DFT results

Compound & Space group & Case & Functional & Remark & Result & measured \\
\hline
rhombohedral NaCrSeS & R3m & for T = 600 K & r2SCAN & - & lattice contribution to the thermal conductivity along a within one grain of size 100 nm 3.5 W/(m K); lattice thermal conductivity along the b axis within a single 100 nm grain 3.5 W/(m K); phonon thermal conductivity in the c direction inside one 100 nm grain 0.90 W/(m K) & - \\
triclinic magnesium pyroborate & - & Pm substituting for Mg, most favourable growth environment for this defect, position 2i, (x, y, z) = (0.23, 0.21, 0.35) & r2SCAN with HSE06 band edges & - & defect formation energy of the +1 charge state for E_F at the valence band edge -2.77 eV; defect formation energy of the 0 charge state for E_F at the valence band edge 2.71 eV; defect formation energy of the -1 charge state for E_F at the valence band edge 8.20 eV; defect formation energy of the -2 charge state for E_F at the valence band edge 14.77 eV; defect formation energy of the -3 charge state for E_F at the valence band edge 21.07 eV & - \\
hexagonal yttrium zinc germanide (YZnGe) & P63/mmc & - & r2SCAN & - & shear modulus 62 GPa; elastic modulus 150 GPa & - \\
monoclinic InGaO3 & C2/m & - & HSE06 & - & theoretical direct band gap 3.47 eV; theoretical band gap including spin-orbit coupling 3.42 eV & band gap 3.3 eV (β-Ga2O3 type, approximate) \\
HfMnC & P-62m & - & HSE06 & - & density of states within about 0.2 eV of the Fermi energy 0.151 states/eV per atom & - \\
monoclinic C13H12BrF3O2 & P21 & - & r2SCAN+rVV10 & - & b-axis hole mass m_h,b 9.2 m_0; m* of holes at 6° from the a-axis 25 m_0 & - \\
Ba3Sn2P4 & P21/c & - & r2SCAN+rVV10 and r2SCAN & - & electron polaron coupling constant α 0.902; binding energy of the electron polaron 25 meV; m*_pol (electron) 0.50 m_0; hole Fröhlich parameter α_h 1.43; hole polaron stabilization energy 40 meV; averaged LO-phonon energy E_LO 28 meV & - \\
c-zirconium dioxide & - & - & PBEsol & - & heat of formation -3.52 eV per atom & ZrO2 (baddeleyite, P21/c): formation enthalpy -258.2 kcal/mol \\
trigonal europium trifluoride & P-3m1 & - & r2SCAN & - & electron effective mass in the ab plane 10 m_0; m_e*[001] 5.7 m_0 & - \\
Rb2Mg2PSb & P4mm & - & PBEsol & doubtful & orientationally averaged electronic relative permittivity ε_r,∞ 7.229; direction-averaged lattice contribution to the thermal conductivity at room temperature 2.101 W/(m K); κ_L (⊥ c, 300 K) 2.738 W/(m K); c-axis κ_lat at room temperature 0.827 W/(m K); direction-averaged lattice contribution to the thermal conductivity at room temperature with every element isotopically pure 2.130 W/(m K); n_∞ (orientational average) 2.689 & - \\
Au3Zn/Si (110) interface & - & - & r2SCAN & - & interface energy 0.60 J m-2 & - \\
CaMgGeO4 olivine & - & - & r2SCAN+SOC & - & magnitude of the valence-band spin splitting 0.00 meV; linear-in-k valence-band spin-splitting parameter 0.00 eV Å; conduction-band spin splitting 0.00 meV; conduction band spin splitting parameter α_c 0.00 eV Å & - \\
tetragonal AgFeOSe & P4/nmm & - & r2SCAN & - & absolute value of the nuclear quadrupole coupling constant of oxygen 2.19 MHz; highest ν_NQR(O) 0.656 MHz; main component V_zz of the EFG tensor at Se -5.21 ×10²¹ V/m²; EFG asymmetry (Se) 0.27 & - \\
triclinic CoTe6O13 & P-1 & - & r2SCAN+U shifted to the HSE06 gap & - & refractive index n at 42° from [010] (λ = 589 nm) 2.22; principal index of refraction at λ = 589 nm with vibration direction 48° from c 2.31; refractive index n at 53° from [010] (λ = 589 nm) 2.32 & - \\
delafossite cuprous aluminate & R-3m & for T = 300 K & r2SCAN & - & lattice contribution to the thermal conductivity parallel to a 56 W/(m K); κ_L along b 56 W/(m K); κ_ph ∥ c 75 W/(m K) & thermal conductivity 3.5 W/(m K) (delafossite, 298 K), thermal conductivity 3.5 W/(m K) (delafossite, 298 K, bulk material) \\
monoclinic intermetallic Nb2Co7 & C2/m & - & PBEsol+SOC & - & density of states within about 0.2 eV of the Fermi energy 1.482 states/eV per atom; maximum spin magnetic moment on a single atom 0.936 μB; largest orbital moment magnitude on any atom 0.052 μB & - \\
trigonal thallium titanium fluoride (Tl2TiF6) & P-3m1 & - & r2SCAN & - & energy above the hull (EAH) 0.0 meV atom⁻¹; cohesive energy 4.57 eV per atom; crystal density 6.53 g/cm3; DFT+SOC formation energy -2.954 eV per atom & - \\
Y2C3N6 & C2/m & +1.2% biaxial strain in the (001) plane & HSE06 & - & theoretical minimum vertical band gap 3.823 eV; strain energy 1.889 meV atom⁻¹; mean in-plane normal stress in the tension-positive convention 1.939 GPa & - \\
CdI2-type silicon disulfide & - & mobile electrons & r2SCAN+SOC & - & thermoelectric power (TEP) at 900 K with doping of 1e+18 per cubic centimetre -706 μV K⁻¹; thermoelectric power (TEP) at 900 K with doping of 1e+19 per cubic centimetre -508 μV K⁻¹; thermoelectric power (TEP) at 900 K with doping of 1e+20 per cubic centimetre -310 μV K⁻¹; thermoelectric power (TEP) at 900 K with doping of 1e+21 per cubic centimetre -121 μV K⁻¹ & - \\
orthorhombic Y2TiO5 & Pnma & - & r2SCAN & - & averaged LO-phonon energy E_LO 76 meV & - \\
monoclinic zirconium ditelluride & P21/m & - & revTPSS & doubtful: the gap is so narrow that the bands may be crossed or inverted & theoretical minimum vertical band gap 0.416 eV & - \\
tetragonal silver gold antimonide (Ag2AuSb) & P4/mmm & - & r2SCAN & - & shear modulus 16.6 GPa; elastic modulus 47.0 GPa; Poisson's coefficient ν 0.42; crystal density 11.5 g/cm3; bulk modulus under hydrostatic loading 97.6 GPa; universal anisotropy index A^U 0.34 & - \\
orthorhombic tin monoselenide & Pnma & mobile electrons & r2SCAN+SOC & The undoped crystal's own electrons and holes change the coefficient by 10 μV/K or more up to 10¹⁸ per cm³ at 900 K, and the second set's often at heavier doping and lower temperature too. Those values hang on the gap, and on giving electrons and holes the same relaxation time. r2SCAN usually makes a gap too narrow. HSE06 gives these bands a gap of 1.01 eV & peak thermoelectric power factor per relaxation time at room temperature 20 ×10¹⁰ W/(m K² s); peak thermoelectric power factor per relaxation time at 600 K 55 ×10¹⁰ W/(m K² s); peak thermoelectric power factor per relaxation time at 900 K 92 ×10¹⁰ W/(m K² s) & - \\
YAsO & Imm2 & - & r2SCAN & - & D(E_F) 0.12 per eV per atom & - \\